First-principles data

Task: estimate the PET-OMat-S (machine-learned potential) result for BeCd4SSe4 [R3m].
Answer: volume of the unit cell (hexagonal axes) 796.8 Å³ and number of atoms in the cell 30

Q: What does r2SCAN give for AlMo3O6 [R32]?
A: The volume of the conventional unit cell (hexagonal axes) is 636.0 Å³ and the number of formula units Z is 6.

Q: What does r2SCAN+rVV10 give for KTl$_{2}$NpBr$_{8}$ [C2/m]?
A: The volume of the conventional unit cell (Z = 4) is 1783 Å³.

Task: estimate the SCAN result for YGa$_{3}$ [Pm$\bar{3}$m].
Answer: cell volume V (Z = 1) 75.95 Å³

Q: What does r2SCAN+U give for Li$_{4}$MnOF$_{4}$ [P4/nmm]?
A: The conventional cell volume (Z = 2) is 178.8 Å³.

Q: What does r2SCAN+D4 give for Ge$_{3}$As$_{2}$Se$_{6}$ [R$\bar{3}$m]?
A: The conventional cell volume (hexagonal axes, 33 atoms) is 741.8 Å³ and the volume per atom is 22.48 Å³.

Q: What does PBEsol give for NaLi2VO4 [I-42m]?
A: The unit-cell volume is 181.1 Å³, the number of formula units Z is 2 and the volume per atom is 11.32 Å³.

Q: What does PBEsol+D3 give for CdIn2GeN4 [I-42m]?
A: The unit cell volume is 229.2 Å³ and the number of atoms in the cell is 16.

Q: What does r2SCAN give for PmPtBi [F-43m]?
A: The unit cell volume (12 atoms) is 314.6 Å³.

Q: What does PBEsol give for Ca$_{2}$Mn$_{3}$NiAs$_{4}$ [P$\bar{4}$m2]?
A: The unit cell volume is 174.3 Å³, the number of formula units Z is 1 and the volume per atom is 17.43 Å³.

Task: estimate the r2SCAN result for Mg$_{3}$Zr$_{2}$TiN$_{6}$ [C2/m].
Answer: volume of the conventional unit cell (24 atoms) 262.1 Å³

Q: What does r2SCAN give for ZnGa$_{3}$ON$_{3}$ [P1]?
A: The volume of the unit cell (Z = 4) is 369.6 Å³.

Task: estimate the r2SCAN result for In2HfS3 [P21/m].
Answer: cell volume (Z = 2) 304.4 Å³

Q: What does r2SCAN give for PbMgS$_{2}$ [R$\bar{3}$m]?
A: The unit cell volume (hexagonal axes, 12 atoms) is 264.6 Å³ and the volume per atom is 22.05 Å³.

Task: estimate the PBEsol result for alpha-ZrSi [Pnma].
Answer: unit cell volume 138.2 Å³ and number of formula units Z 4

Q: What does HSE06 give for FePt2Ni [P4/mmm]?
A: The unit cell volume is 55.12 Å³ and the number of formula units Z is 1.